At the r2SCAN level, a hexagonal TaMnSi(10-10) slab in P-62m (terminated by Ta over Si) shows a surface energy γ of 2.92 J m⁻².